RbAgTe (Pmma) | r2SCAN+rVV10 | energy above hull (E_hull): 66 meV atom⁻¹ | cohesive energy Ec: 2.85 eV per atom | density ρ: 4.92 g/cc | DFT+SOC formation energy: -0.675 eV per atom